Calculated properties

Task: estimate the r2SCAN+rVV10 result for amorphous Si57Zr22Mg21 oxynitride with 5% N (remark: a learned potential made the glass).
Answer: electronic dielectric constant 2.97 and static dielectric constant 8.74

Q: What does r2SCAN+rVV10 give for amorphous Si82Al18 oxynitride with 68% N (remark: a learned potential made the glass)?
A: The electronic dielectric constant is 3.56 and the static dielectric constant is 7.65.

Task: estimate the r2SCAN+rVV10 result for 58.8ZrO2-17.6Bi2O3-23.5PbO glass (mol%) (remark: a learned potential made the glass).
Answer: electronic dielectric constant 4.72 and static dielectric constant 25.0

Task: estimate the r2SCAN+rVV10 result for Si0.83Al0.17O1.775N0.093 glass (remark: a learned potential made the glass).
Answer: electronic dielectric constant 2.37 and static dielectric constant 4.87

Task: estimate the r2SCAN+rVV10 result for 80.2ZrO2-19.8Al2O3 glass (mol%) (remark: a learned potential made the glass).
Answer: electronic dielectric constant 4.17 and static dielectric constant 18.8

Task: estimate the r2SCAN+rVV10 result for 25.8Al2O3-42.8HfO2-31.4SiO2 glass (mol%) (remark: a learned potential made the glass).
Answer: electronic dielectric constant 3.15 and static dielectric constant 10.7

Task: estimate the r2SCAN+rVV10 result for 71.6HfO2-17.9ZrO2-5.3Al2O3-5.3SiO2 glass (mol%) (remark: a learned potential made the glass).
Answer: electronic dielectric constant 4.32 and static dielectric constant 19.0

Task: estimate the r2SCAN+rVV10 result for amorphous Si81La14Al5 oxynitride with 19% N (remark: a learned potential made the glass).
Answer: electronic dielectric constant 2.89 and static dielectric constant 7.59

Q: What does r2SCAN+rVV10 give for amorphous Ta77La12Al11 oxide (remark: a learned potential made the glass)?
A: The electronic dielectric constant is 3.98 and the static dielectric constant is 18.9.

Q: What does r2SCAN+rVV10 give for Si0.67B0.33O0.956N0.586 glass (remark: a learned potential made the glass)?
A: The electronic dielectric constant is 2.81 and the static dielectric constant is 5.13.

Task: estimate the r2SCAN+rVV10 result for amorphous Ta60Nb23La17 oxide (remark: a learned potential made the glass).
Answer: electronic dielectric constant 4.22 and static dielectric constant 21.3

Q: What does r2SCAN+rVV10 give for amorphous Ti62Zr38 oxide (remark: a learned potential made the glass)?
A: The electronic dielectric constant is 5.37 and the static dielectric constant is 29.0.

Q: What does r2SCAN+rVV10 give for 59.7SiO2-29.8GeO2-10.5Al2O3 glass (mol%) (remark: a learned potential made the glass; the cells have voids)?
A: The electronic dielectric constant is 2.33 and the static dielectric constant is 4.83.

Q: What does r2SCAN+rVV10 give for 62.6Al2O3-27.6HfO2-9.8SrO glass (mol%) (remark: a learned potential made the glass)?
A: The electronic dielectric constant is 3.13 and the static dielectric constant is 11.5.

Q: What does r2SCAN+rVV10 give for Al0.69Hf0.31O1.204N0.301 glass (remark: a learned potential made the glass)?
A: The electronic dielectric constant is 3.79 and the static dielectric constant is 13.5.